DFT results

Within HSE06 + spin-orbit coupling, holes in LaWN3 (space group R3c) is found to have a Seebeck coefficient at 300 K (doping 1e+18 per cm³) of 635 μV/K, a Seebeck coefficient at 300 K (doping 1e+19 per cm³) of 437 μV/K, a Seebeck coefficient at 300 K (doping 1e+20 per cm³) of 244 μV/K and a Seebeck coefficient at 300 K (doping 1e+21 per cm³) of 86 μV/K.
Sr4NpN5 (space group I4, No. 79) was studied in r2SCAN shifted to the HSE06 gap + spin-orbit coupling, where its refractive index at 589 nm (across c) equals 2.67 and its refractive index at 589 nm (along c) equals 2.58.